Simulation summary

According to r2SCAN+SOC, valence-band holes in BaInGeF [P4/nmm, No. 129] (remark: The undoped crystal's own electrons and holes change the coefficient by 10 μV/K or more up to 10²⁰ per cm³ at 300 K, up to 10²¹ at 600 K and up to 10²¹ at 900 K, and the second set's often at heavier doping and lower temperature too. Those values, of which some even have their sign reversed, hang on the overlap, and on giving electrons and holes the same relaxation time. r2SCAN can close a real gap. HSE06 gives these bands no gap) has a thermopower S with 1e+20 carriers/cm³ at 300 K of 2 uV/K and a thermopower S with 1e+21 carriers/cm³ at 300 K of 20 uV/K. According to r2SCAN, a (310)-oriented Y3AsS3 surface [I4_132, No. 214] has a surface energy per unit area of 0.7 J m-2. At the r2SCAN with HSE06 band edges level, a Ge self-interstitial (Ge_i) in LiCa7Ge3H3 [Pnma, No. 62] shows a number of unpaired electrons in the +2 charge state of 0.00, a number of unpaired electrons in the +1 charge state of 1 and a number of unpaired electrons in the -2 charge state of 0.00. At the r2SCAN+rVV10 level, HoTe3 [Cmcm] shows an interband imaginary permittivity ε″ at 0.5 eV of 25, an interband imaginary permittivity ε″ at 0.75 eV of 32, an interband imaginary permittivity ε″ at 1 eV of 15, an interband imaginary permittivity ε″ at 1.25 eV of 7.1, an interband imaginary permittivity ε″ at 1.5 eV of 4.3 and an interband imaginary permittivity ε″ at 2 eV of 2.2. At the r2SCAN+rVV10 level, Ac2IrBr [R-3m, No. 166] shows an optical absorption per unit volume of a small spherical particle in water between 400 and 700 nm of 13 μm²/μm³ and an optical absorption per unit volume of a small spherical particle in water between 700 and 1350 nm of 11 μm²/μm³. At the HSE06+SOC level, RhSiTe [P2_1/c, No. 14] shows a thermoelectric power of the undoped crystal at 600 K with density-of-states scattering of -430 uV/K and a thermoelectric power of the undoped crystal at 900 K with density-of-states scattering of -182 uV/K. Experiment gives As (R-3m) a work function of 3.75 eV (photoelectric). According to r2SCAN+rVV10, a (0001)-oriented gray As surface [R-3m, No. 166] (terminated by As over As) has a workfunction of 4.5 eV. According to r2SCAN+SOC, CsK2Au3Bi2 [R-3m, No. 166] has a mean atomic volume of 33 Å^3/atom. At the r2SCAN+rVV10 level, amorphous antimony-tellurium-selenium (36 at.% Sb, 34 at.% Te and 30 at.% Se) (remark: a learned potential made the glass) shows an average Z*(Sb) of 3.81 e, an average Z*(Se) of -2.59 e and an average Z*(Te) of -1.77 e. According to r2SCAN, Pb7In16TiO40 [Fmm2] has a formation energy from the elements of -1.6 eV per atom. At the M11 level, Rb2ZnSnTe4 [I-42m] (on the lattice of Rb2CdSnTe4) shows a calculated minimum direct band gap of 5.968 eV. According to r2SCAN+U, Ti2V(PO4)3 [R3c] has a mean atomic volume of 12 Å^3/atom.